DFT results

crystal	symmetry	theory	result
WZ aluminium arsenide	-	PET-OMAD-S+D3(BJ) (machine-learned potential)	volume of the conventional unit cell (4 atoms) 89.00 Å³
TlOCl (thallium(III) oxychloride)	Pmmn, no. 59	r2SCAN	volume of the conventional unit cell (6 atoms) 131.9 Å³
HfIr2Cu	P4/mmm, no. 123	mBEEF	volume of the conventional unit cell 57.39 Å³; number of atoms in the cell 4; volume per atom 14.35 Å³
YAsO3	R3m, no. 160	HSE06	volume of the conventional unit cell (hexagonal axes, 15 atoms) 261.0 Å³
ZrCoAl	Cmcm, no. 63	r2SCAN	volume of the conventional unit cell 373.4 Å³; number of atoms in the cell 24
Ga5As2Sb3	R3m, no. 160	PBE	volume of the conventional unit cell (hexagonal axes) 826.0 Å³; number of formula units Z 3
cubic CsFeO2	-	r²SCAN+U	volume of the conventional unit cell (32 atoms) 622.4 Å³; volume per atom 19.45 Å³
Ti3GeN	Cmcm, no. 63	r2SCAN	volume of the conventional unit cell 267.2 Å³; number of formula units Z 4